Simulation summary

With r2SCAN meta-GGA, we obtain for cubic LiCoNiSi (space group F-43m, no. 216) a volume of the unit cell of 163.4 Å³, a number of formula units Z of 4 and a volume per atom of 10.21 Å³.
With r2SCAN meta-GGA, we obtain for rhombohedral Ta6Mo (space group R-3, no. 148) a volume of the unit cell (hexagonal axes, 21 atoms) of 370.7 Å³.
Calculations on tetragonal Li2BaGeO4 (space group I-42m, no. 121) with PBEsol+D3(BJ) yield a volume of the unit cell of 201.5 Å³ and a number of formula units Z of 2.
With r²SCAN+rVV10, we obtain for monoclinic Hf2SnS4Se2 (space group Cm, no. 8) a volume of the unit cell (18 atoms) of 431.3 Å³.
Calculations on orthorhombic NaInTe2 (space group Ibam, no. 72) with HSE06 hybrid DFT yield a volume of the unit cell of 513.4 Å³ and a number of atoms in the cell of 16.
Calculations on Sr3In4Pb (space group Cmcm) with r2SCAN meta-GGA yield a volume of the unit cell (32 atoms) of 1012 Å³.
Calculations on HfTa2VRe4 (space group R-3m) with r2SCAN meta-GGA yield a volume of the unit cell (hexagonal axes, 24 atoms) of 381.1 Å³.
Calculations on cubic Gd2O3 (gadolinia) (space group Ia-3, no. 206) with MACE-MPA-0 (machine-learned potential) yield a volume of the unit cell (80 atoms) of 1278 Å³.
Calculations on tetragonal Li2Au6Ga (space group P42/mnm, no. 136) with r2SCAN meta-GGA yield a volume of the unit cell of 289.8 Å³ and a number of formula units Z of 2.
With r2SCAN meta-GGA, we obtain for monoclinic Pb7C2 (space group P21/m, no. 11) a volume of the unit cell (Z = 6) of 1494 Å³ and a volume per atom of 27.67 Å³.
Calculations on InGa3AlP4As (space group Cm) with DFT-LDA yield a volume of the unit cell of 423.5 Å³ and a number of atoms in the cell of 20.
With DFT (PBE), we obtain for orthorhombic Ga2Al3P3As2 (space group Imm2, no. 44) a volume of the unit cell of 438.1 Å³, a number of formula units Z of 2 and a volume per atom of 21.90 Å³.
With r²SCAN+rVV10, we obtain for tetragonal BaOs2Sb2 (space group I4/mmm, no. 139) a volume of the unit cell of 242.4 Å³ and a number of atoms in the cell of 10.
Calculations on cubic Ba2TiSnO6 (space group Fm-3m, no. 225) with DFT (PBE) yield a volume of the unit cell of 555.2 Å³ and a number of formula units Z of 4.
With BEEF-vdW, we obtain for monoclinic InCl3 (indium(III) chloride) (space group C2/m, no. 12) a volume of the unit cell (Z = 4) of 468.5 Å³.
With MACE-MPA-0 (machine-learned potential), we obtain for orthorhombic Fe2PtPd3Ir2 (space group Pmmm, no. 47) a volume of the unit cell (Z = 1) of 116.2 Å³ and a volume per atom of 14.52 Å³.